Task: estimate the r²SCAN result for Ruddlesden-Popper SrLa2Al2O7 (I4/mmm) (partner: Ni(111)).
Answer: r2SCAN work of adhesion to Ni(111) 0.98 J/m², adhesion-to-cohesion ratio for contact with nickel (111) at the r²SCAN level 0.23 and interface energy γ_int with the (111) face of nickel from r²SCAN 2.13 J/m²